| compound | space group | theory | result |
|---|---|---|---|
| Ca4Ni2RhC5 | #12 | DFT-r2SCAN | electric field gradient Vzz at Ni 10.0 ×10²¹ V/m²; asymmetry parameter of the electric field gradient at Ni 0.02; Ni quadrupolar coupling magnitude 39.2 MHz; position of the highest-frequency peak in the nickel NQR spectrum 19.6 MHz; electric field gradient Vzz at Rh 19.5 ×10²¹ V/m²; asymmetry parameter of the electric field gradient at Rh 0.74 |
| Mg3Zn2Ga2 | #71 | DFT-r2SCAN | electric field gradient Vzz at Zn 6.59 ×10²¹ V/m²; asymmetry parameter of the electric field gradient at Zn 0.05; Zn quadrupolar coupling magnitude 19.5 MHz; position of the highest-frequency peak in the zinc NQR spectrum 5.83 MHz; electric field gradient Vzz at Ga 8.90 ×10²¹ V/m²; asymmetry parameter of the electric field gradient at Ga 0.27 |